LaNiRhSbAs (P4/nmm) / hybrid DFT (HSE06) / maximum absolute site-projected moment within Rh spheres 0.40 Bohr magnetons
AlN(11-20) deposited on SiGe(110) / r²SCAN+rVV10 / work per unit area to separate the interface into two free surfaces 1.93 J/m2 / minimum interfacial distance 1.79 angstrom / potential step due to the interface dipole -1.22 eV
La<sub>2</sub>RhPdP<sub>2</sub> (#187) / DFT (r2SCAN) / shear modulus 42.0 GPa / Young's modulus 112 GPa / Poisson coefficient 0.34 / theoretical density 7.27 g/cm³ / bulk modulus B 113 GPa / universal anisotropic index 0.33
SrLaCuGaO<sub>5</sub> (#8) / DFT (r2SCAN) / bulk modulus K 123 GPa
TaZr3Ga2 (Fmm2) / DFT (r2SCAN) / direction-averaged Drude plasma frequency 3.558 eV / ⟨ρλ⟩ (orientational average) 14.77 10⁻¹⁶ Ω m²
ScIr<sub>5</sub> (#65) / DFT (r2SCAN) / N_3d(E<sub>F</sub>) of Sc in states/(eV·Sc atom) 0.26 / N_5d(E<sub>F</sub>) of Ir in states/(eV·Ir atom) 0.86
Y<sub>4</sub>RhIr<sub>3</sub> (#123) / DFT (r2SCAN) / magnetic moment on the rhodium atom -0.07 Bohr magnetons
Re3Si2Te6 (P-31c) / DFT (r2SCAN) / average DOS within approximately ±0.4 eV of the Fermi level 0.573 states/eV per atom